Computed values

Task: estimate the HSE result for a disordered solid solution of Sr0.486Ba0.514O2 [I4/mmm, no. 139].
Answer: calculated Eg 4.43 eV

Q: What does HSE give for AuF4 [Fdd2]?
A: The calculated Eg is 1.97 eV.